First-principles data

[r2SCAN] Al2O3 [C2/m], at 300 K: median mean free path Λ of thermal energy carriers = 110 nm, κ-weighted median phonon speed = 5.8 km/s, median τ of heat-carrying phonons = 20 ps
[r2SCAN] BNi2 [I4/mcm], at 300 K: median mean free path Λ of thermal energy carriers = 25 nm, κ-weighted median phonon speed = 3.3 km/s, median τ of heat-carrying phonons = 6.4 ps
[r2SCAN] Nb3Al2C [P4132], at 600 K: median mean free path Λ of thermal energy carriers = 28 nm, κ-weighted median phonon speed = 4.0 km/s, median τ of heat-carrying phonons = 7.7 ps
[r2SCAN] GeN4SnZn2 [I-4], at 600 K: median mean free path Λ of thermal energy carriers = 110 nm, κ-weighted median phonon speed = 3.7 km/s, median τ of heat-carrying phonons = 27 ps
[r2SCAN+rVV10] BaCaMgAs2 [Cmc21], at 600 K: median mean free path Λ of thermal energy carriers = 13 nm, κ-weighted median phonon speed = 2.2 km/s, median τ of heat-carrying phonons = 5.5 ps
[r2SCAN+rVV10] CaIn2Se4 [Cccm], at 600 K: median mean free path Λ of thermal energy carriers = 7.1 nm, κ-weighted median phonon speed = 1.8 km/s, median τ of heat-carrying phonons = 3.4 ps
[r2SCAN] Sr2InAlO5 [Cmc21], at 600 K: median mean free path Λ of thermal energy carriers = 6.9 nm, κ-weighted median phonon speed = 2.8 km/s, median τ of heat-carrying phonons = 2.8 ps
[r2SCAN+U] CoSnO3 [R3c], at 300 K: median mean free path Λ of thermal energy carriers = 86 nm, κ-weighted median phonon speed = 3.4 km/s, median τ of heat-carrying phonons = 21 ps